Simulation summary

We ran HSE06 hybrid DFT on orthorhombic InGa2P3 (Cmc21, no. 36) (+1.2% biaxial strain in the (100) plane) and found that its calculated band-gap energy is 1.9 eV.
When hexagonal Y6NiGa2 (P-62m, no. 189) is calculated with r2SCAN meta-GGA, the average Bader volume per Y atom is 20.8 Å3, the average Bader volume per Ni atom is 33.1 Å3 and the average Bader volume per Ga atom is 37.4 Å3.
We ran r2SCAN meta-GGA on tetragonal NbPd3Zn2(0 0 1) surface (P4/mmm, no. 123) (half a plane of Zn termination above Pd and Zn) and found that its E_vac − EF is 4.1 eV.
When Y3Mg3PdAu2 (P-62m) is calculated with r2SCAN meta-GGA, the wavelength of the reflectance dip is 740 nm and the reflectivity at the bottom of the spectral dip is 56 %.
When tetragonal BaAuAl2Si (I4mm, no. 107) is calculated with r2SCAN meta-GGA, the Vzz at the Ba nucleus is 6.76 ×10²¹ V/m², the EFG asymmetry parameter η at the Ba site is 0.00, the Ba NQCC (absolute value) is 38.6 MHz, the highest NQR transition frequency for Ba is 19.3 MHz, the Vzz at the Al nucleus is 2.05 ×10²¹ V/m² and the EFG asymmetry parameter η at the Al site is 0.63.
We ran HSE06 hybrid DFT on cubic ordered Hg0.125Cd0.875Te(1 1 0) surface (F-43m, no. 216) (HgCd3Te4 termination above Cd4Te4, from the bulk band edges) and found that its VBM depth below vacuum is 5.7 eV.
We ran r2SCAN+U on monoclinic YVSbO6 (Cc, no. 9) and found that its absolute local spin moment on V including SOC is 0.81 μ_B and its total spin magnetic moment with spin-orbit coupling is 1.00 μB per formula unit.
We ran r2SCAN meta-GGA on Pt3Tl2Se2 (R-3m) and found that its bulk modulus B is 34 GPa.
When NaTl2NbSe4 (I-42m) is calculated with DFT (PBEsol), the ε(0) is 21.
When Pt5Li (P4/mmm) is calculated with LDA (VWN), the calculated band-gap energy is 0.0 eV.
When tetragonal C14H24FeKN8 (I4/m, no. 87) is calculated with r2SCAN+rVV10, the energy offset ΔE to the next same-spin valence band is 0.00 eV and the separation of the valence-band edges of the two spin channels is 0.58 eV.
When tetragonal Ca2ScPd4Ga3 (P-4m2, no. 115) is calculated with r2SCAN meta-GGA, the average Bader volume per Ca atom is 14.2 Å3, the average Bader volume per Sc atom is 11.8 Å3, the average Bader volume per Pd atom is 24.6 Å3 and the average Bader volume per Ga atom is 18.4 Å3.